Simulation summary

RbTl2CrO3 (Pnma)
functional: PBE+U
cell volume: 593.6 Å³
number of formula units Z: 4

IrIn2 (P4/mmm)
functional: SevenNet-l3i5 (machine-learned potential)
remark: doubtful: it relaxed to a cell whose proportions differ from the given one's by over 8%
cell volume (Z = 1): 64.98 Å³

K2AgBiCl6 (Fm-3m)
functional: DFT-PBEsol
cell volume: 1189 Å³
number of atoms in the cell: 40
volume per atom: 29.72 Å³

RbAg2SbTe4 (I-42m)
functional: PET-OMAD-S (machine-learned potential)
cell volume (16 atoms): 551.3 Å³

WTiS4 (Imma)
functional: DFT-r2SCAN
cell volume (24 atoms): 449.0 Å³

ordered Mg0.5Cd0.5TiN2 (Pc)
functional: DFT-r2SCAN
cell volume (16 atoms): 210.9 Å³
volume per atom: 13.18 Å³

Zr2N2Se (C2/m)
functional: DFT-HSE06
cell volume (Z = 2): 151.7 Å³

Ni2TiAl (Fm-3m)
functional: PET-OMATPES (a learned potential that was trained on r2SCAN), at its own relaxed structure and not DFT's
cell volume: 199.7 Å³
number of atoms in the cell: 16

Fe2Pt3Mn2 (C2/m)
functional: DFT-PBEsol
remark: not the ground state
cell volume: 190.8 Å³
number of atoms in the cell: 14

RbKBr2F2 (Cmcm)
functional: DFT-r2SCAN
cell volume: 609.0 Å³
number of formula units Z: 4

CsRbMg2P2 (P4mm)
functional: DFT-r2SCAN
cell volume: 168.5 Å³
number of formula units Z: 1

Sn3CdHgSe5 (Cm)
functional: DFT (LDA)
cell volume: 484.8 Å³
number of atoms in the cell: 20

Cd5S2Se3 (I-4m2)
functional: DFT-PBE
cell volume: 566.6 Å³
number of formula units Z: 2

BiAlCl6 (R-3)
functional: SevenNet-0 (machine-learned potential)
cell volume (hexagonal axes, Z = 3): 634.9 Å³

Y3InN (Pm-3m)
functional: AM05
cell volume: 108.8 Å³
number of atoms in the cell: 5
volume per atom: 21.77 Å³

Rh2O3(III)-type In2O3
functional: MACE-MPA-0 (machine-learned potential)
cell volume: 520.4 Å³
number of formula units Z: 8

7M-Ca2Ta2O7
functional: DFT (LDA)
cell volume: 3822 Å³
number of formula units Z: 28
volume per atom: 12.41 Å³

Mg2WCu3 (P4/mmm)
functional: r2SCAN+D3(BJ)
cell volume: 84.17 Å³
number of formula units Z: 1
volume per atom: 14.03 Å³

PtPdGe2 (Pmc21)
functional: SevenNet-l3i5 (machine-learned potential)
cell volume (Z = 2): 134.6 Å³

SrCuAgGeS3Se (P1)
functional: DFT-PBEsol
cell volume (Z = 1): 169.5 Å³

Li4Cu3Cr3Sb2O16 (Cm)
functional: r2SCAN+U
cell volume (Z = 2): 562.2 Å³

Cs2TeI6 (Fm-3m)
functional: DFT-HSE06
cell volume: 1720 Å³
number of atoms in the cell: 36
volume per atom: 47.77 Å³

FePtNi (I4mm)
functional: EAM (force field)
cell volume (Z = 2): 70.05 Å³
volume per atom: 11.67 Å³

Ta2V2Cr7WMo4 (I-42m)
functional: DFT-PBEsol
cell volume: 434.2 Å³
number of formula units Z: 2
volume per atom: 13.57 Å³